Simulation summary

Within r²SCAN+U shifted to the HSE06 gap, Fe1 O6 Sr2 Te1 (space group P-1, triclinic) is found to have a refractive index along the a axis at 589 nm of 2.02, a refractive index (589 nm, 43° from c) of 2.02 and a refractive index at 589 nm for light polarized at 59° to b of 2.03.
Within r²SCAN shifted to the HSE06 gap, Co1 Na1 Np2 O8 (space group Cmmm, orthorhombic) is found to have a refractive index along the a axis at 589 nm of 2.42, a refractive index along the b axis at 589 nm of 2.52 and an index of refraction along c at a wavelength of 589 nm of 2.46.
Sn1 Sr2 Te4 (space group Ama2, orthorhombic) was studied in r²SCAN+rVV10 shifted to the HSE06 gap, where its refractive index along the a axis at 589 nm equals 3.29, its refractive index along the b axis at 589 nm equals 3.21 and its index of refraction along c at a wavelength of 589 nm equals 3.36.
Within r²SCAN shifted to the HSE06 gap + spin-orbit coupling, Bi1 Ni2 Sb1 Sc2 (space group Pm, monoclinic) is found to have an index of refraction for 589 nm light polarized perpendicular to the bc-plane of 4.57, a refractive index along the b axis at 589 nm of 4.67 and an index of refraction along c at a wavelength of 589 nm of 4.65.
Within r²SCAN+rVV10 shifted to the HSE06 gap, C18H14Te (space group C2/c, monoclinic) is found to have a refractive index (589 nm, 39° from c) of 1.87, a refractive index along the b axis at 589 nm of 2.04 and a n (λ = 589 nm, E at 49° to a) of 2.11.
Within r²SCAN+rVV10 shifted to the HSE06 gap, C14H21NO2S (space group P1) is found to have a refractive index (589 nm, 46° from c) of 1.58, a n (λ = 589 nm, E at 29° to a) of 1.72 and a refractive index at 589 nm for light polarized at 39° to b of 1.76.
Within r²SCAN shifted to the HSE06 gap, B2 Na3 O6 Pr1 (space group P21/c, monoclinic) is found to have a refractive index (589 nm, 61° from c) of 1.65, a refractive index along the b axis at 589 nm of 1.67 and a n (λ = 589 nm, E at 29° to a) of 1.67.
F8 Hg2 K1 Rh1 (space group P2/m, monoclinic) was studied in r²SCAN shifted to the HSE06 gap, where its n (λ = 589 nm, E at 27° to a) equals 1.71, its refractive index along the b axis at 589 nm equals 1.84 and its refractive index (589 nm, 39° from c) equals 1.91.
Am1 K3 O6 Ra2 (space group C2/m, monoclinic) was studied in r²SCAN shifted to the HSE06 gap, where its RI at 589 nm (close to the ab-plane normal) equals 1.89, its n (λ = 589 nm, E at 6° to a) equals 1.96 and its refractive index along the b axis at 589 nm equals 1.97.
Within r²SCAN+rVV10 shifted to the HSE06 gap, Sr2NpS4 (space group Pbam) is found to have a refractive index along the a axis at 589 nm of 2.27, a refractive index along the b axis at 589 nm of 2.36 and an index of refraction along c at a wavelength of 589 nm of 2.39.
LaFeTeO6 (space group P-31c) was studied in r²SCAN+U shifted to the HSE06 gap, where its real part of the refractive index at 589 nm with the electric field perpendicular to c equals 2.00 and its index of refraction along c at a wavelength of 589 nm equals 1.94.
Cs1 P1 Pb1 S4 (space group Pnma, orthorhombic) was studied in r²SCAN+rVV10 shifted to the HSE06 gap, where its refractive index along the a axis at 589 nm equals 2.38, its refractive index along the b axis at 589 nm equals 2.42 and its index of refraction along c at a wavelength of 589 nm equals 2.50.
Within r²SCAN shifted to the HSE06 gap, B2 Li2 Na2 O5 (space group Cmcm, orthorhombic) is found to have a refractive index along the a axis at 589 nm of 1.51, a refractive index along the b axis at 589 nm of 1.60 and an index of refraction along c at a wavelength of 589 nm of 1.57.
C2H11N9O8 (space group Cc, monoclinic) was studied in r²SCAN+rVV10 shifted to the HSE06 gap, where its refractive index along the b axis at 589 nm equals 1.53, its n (λ = 589 nm, E at 6° to a) equals 1.74 and its RI at 589 nm (close to the ab-plane normal) equals 1.79.
F4 In1 Sn1 (space group P-1, triclinic) was studied in r²SCAN shifted to the HSE06 gap, where its n (λ = 589 nm, E at 46° to a) equals 1.87, its refractive index (589 nm, 12° from c) equals 1.93 and its refractive index at 589 nm for light polarized at 46° to b equals 2.01.
Cl18 Nb6 Sc1 (space group R-3, rhombohedral) was studied in r²SCAN+rVV10 shifted to the HSE06 gap, where its real part of the refractive index at 589 nm with the electric field perpendicular to c equals 2.64 and its index of refraction along c at a wavelength of 589 nm equals 2.65.